Calculated properties

Within r²SCAN with spin–orbit coupling, valence-band holes in thorium oxysulfide (ThOS) (P4/nmm, #129) is found to have a highest power factor over relaxation time (300 K) of 6.3 ×10¹⁰ W/(m K² s), a highest power factor over relaxation time (600 K) of 17 ×10¹⁰ W/(m K² s) and a highest power factor over relaxation time (900 K) of 31 ×10¹⁰ W/(m K² s).
Within hybrid DFT (HSE06), Y₂IrPdC (P4/mmm, #123) is found to have a lowest optical phonon at the zone centre (negative if imaginary) of 27.53 cm⁻¹.
Within r²SCAN+rVV10 with dielectric-dependent hybrid r²SCAN band edges, a film of AgInS₂(110) on InGaP₂(100) [zincblende (110)] (remark: not checked against measurements) is found to have a valence offset (film less substrate) of -0.62 eV and a conduction offset (film less substrate) of -0.76 eV.
Ta₄Cr₃ (P6/mmm, #191) (+3.6% uniaxial strain along [0001], other dimensions held) was studied in BEEF-vdW, where its density of states within about 0.2 eV of the Fermi level equals 0.855 states/eV per atom, its energy relative to the unstrained cell equals 21.99 meV/atom and its uniaxial stress, positive in tension equals 12.18 GPa.
CuCo₃(PO₄)₄ (Pm, #6) (at 300 K) was studied in r²SCAN+U, where its lattice thermal conductivity (a) equals 2.6 W/(m K), its lattice thermal conductivity (b) equals 4.6 W/(m K) and its lattice thermal conductivity (c) equals 3.0 W/(m K).
Within DFT (r2SCAN), MnIrS₃ (R-3, #148) (at 300 K) is found to have a frequency below which heat is carried (50%) of 46 cm-1 and a frequency below which heat is carried (90%) of 118 cm-1.
Within DFT (r2SCAN), Ag₂InGaO₄ (P-3m1, #164) is found to have an energy above hull of 49 meV/atom, a cohesive energy of 4.08 eV/atom and a density of 7.23 g/cm³.
Y2PdGe3 (P6/mmm) was studied in DFT (r2SCAN), where its field gradient Vzz (Pd) equals 3.35 ×10²¹ V/m², its field gradient's asymmetry (Pd) equals 0.00, its quadrupole coupling size (Pd) equals 53.4 MHz, its highest NQR line (Pd) equals 16.0 MHz, its field gradient Vzz (Ge) equals 6.70 ×10²¹ V/m² and its field gradient's asymmetry (Ge) equals 0.27.
Within r²SCAN with HSE06 band edges, interstitial Ag in monoclinic HfO2 (P21/c) (in the growth that favours it most) (remark: further charges may be stable) is found to have a formation energy with Fermi level at valence band top (charge +3) of -1.12 eV, a formation energy with Fermi level at valence band top (charge +1) of 1.67 eV, a formation energy with Fermi level at valence band top (charge 0) of 6.46 eV and a formation energy with Fermi level at valence band top (charge -1) of 10.93 eV.
Sr₁₆UTa₆TcO₂₄N₈ (P1, #1) was studied in DFT (r2SCAN), where its largest atomic moment equals 1.61 μB, its magnetisation equals 0.00 T and its lead of parallel spins over the best other order equals -1 meV per magnetic atom.
Within DFT (r2SCAN), PuGa₃ (P6₃/mmc, #194) is found to have a sizes of spin moments (with spin-orbit coupling, Pu) of 4.76 μB.
Within DFT (r2SCAN), PdCuAuAl (F-43m, #216) is found to have a states at the Fermi level of 0.31 per eV per atom.
a-Zn₂₀.₆In₁₆.₈Sn₅.₆O₅₇ was studied in r²SCAN+rVV10 (remark: a learned potential made the glass), where its mean Born charge (In) equals 3.25 e, its mean Born charge (O) equals -2.12 e, its mean Born charge (Sn) equals 3.99 e and its mean Born charge (Zn) equals 2.14 e.
Within DFT (r2SCAN), TaIrZn (P-62m, #189) is found to have an interband ε2 (0.5 eV) of 55, an interband ε2 (0.75 eV) of 24, an interband ε2 (1 eV) of 16, an interband ε2 (1.25 eV) of 15, an interband ε2 (1.5 eV) of 19 and an interband ε2 (2 eV) of 24.
Within DFT (r2SCAN), Ba2RuOF6 (Cc) is found to have an electron density of states mass of 6.0 m_e, an effective density of conduction states at 300 K of 3.7e+20 per cm³, a distance to the next conduction band of 0.00 eV, a hole mass of 0.17 m_e, a hole density of states mass of 5.1 m_e and an effective density of valence states at 300 K of 2.9e+20 per cm³.
KAcCoO₄ (P2₁/m, #11) was studied in r²SCAN+U, where its mean spins with what they induce (Co) equals 5 μB.
Within DFT (r2SCAN), La2IrPdSi4 (Amm2) is found to have a bulk modulus of 120 GPa.
Al2NP (P3m1) (at 5 GPa) was studied in DFT (r2SCAN), where its calculated band gap equals 0.00 eV.
Antisite Ge on the N sublattice (Ge_{N}) in Sr₇GeN₆ (Pbcn, #60) (site 8d at 0.04 0.4 0.36, in equilibrium with the phases into which the crystal would decompose) was studied in r²SCAN with HSE06 band edges (remark: further charges may be stable), where its formation energy with Fermi level at valence band top (charge +1) equals 1.61 eV, its formation energy with Fermi level at valence band top (charge 0) equals 2.55 eV and its formation energy with Fermi level at valence band top (charge -1) equals 4.06 eV.
Within DFT (r2SCAN), Ge in place of Si at the interface of C49-TiSi2(010) on Si(001) (1.69×10¹⁴ per cm²) (remark: an idealized interface; this method failed its lab check) is found to have a shift of the electron barrier (doped less clean) of 0.01 eV.
Within r²SCAN+D3(BJ)+SOC, La₂Ir₃CuIn₄ (P-4m2, #115) is found to have a density of states within about 0.2 eV of the Fermi level of 0.643 states/eV per atom.
Within r²SCAN+U+rVV10, CuFeO(OH)F₂ (P1, #1) is found to have a formation energy of -1.67 eV per atom.
MnH₂P₄O₁₂ (P2₁/c, #14) was studied in r²SCAN+U, where its electron mass (at 4° from the normal to the ab plane) equals 0.51 m_e, its electron mass (at 4° from a) equals 0.54 m_e and its electron mass (along b) equals 0.55 m_e.
TiSeS₄ (P2/m, #10) was studied in HSE06+D3, where its mean distance from the Ti site to its 6 nearest neighbours equals 2.419 Å.
LaYPd (P2₁/c, #14) was studied in DFT (r2SCAN), where its field gradient Vzz (Pd) equals 10.2 ×10²¹ V/m², its field gradient's asymmetry (Pd) equals 0.83, its quadrupole coupling size (Pd) equals 163 MHz and its highest NQR line (Pd) equals 44.2 MHz.
Within RPBE, the HoMn₆Sn₄Ge₂ (10-10) surface (P6/mmm, #191) is found to have a surface energy of 1.00 J/m².
Within DFT (r2SCAN), the ZrMn₆GaSn₅ (10-10) surface (P-6m2, #187) is found to have a surface energy of 1.04 J/m².
Within DFT (r2SCAN), CrB-type ZrAl (Cmcm) is found to have an electron phonon coupling lambda of 0.44, a three lowest branches share of lambda of 56 %, a superconducting temperature of 0.58 K, a superconducting temperature anisotropic of 0.62 K, a superconducting temperature by McMillan's formula of 0.67 K and a superconducting temperature by Allen and Dynes formula of 0.68 K.
NiRhAsO6 (P-31c) was studied in r²SCAN+U, where its electrons per atom (filled shells, Ni 3d) equals 8.1, its band centre from the Fermi level (filled shells, Ni 3d) equals -3.35 eV, its electrons per atom (filled shells, Rh 4d) equals 6.8, its band centre from the Fermi level (filled shells, Rh 4d) equals -3.92 eV, its electrons per atom (filled shells, As 4s) equals 0.7 and its band centre from the Fermi level (filled shells, As 4s) equals -9.94 eV.
Within r²SCAN+D4, laitakarite (Bi₄Se₂S) is found to have a volume of 30.2 Å³ per atom.
Within DFT (LDA), Ga₂Ge₂TeS (P2/m, #10) (remark: doubtful: the gap is so narrow that the bands may be inverted) is found to have a hole mass (harmonic mean over directions) of 0.104 m_e.
LaMgAg₂ (R-3m, #166) was studied in DFT (r2SCAN), where its resistivity times mean free path along worst axis equals 19.3 ×10⁻¹⁶ Ω m².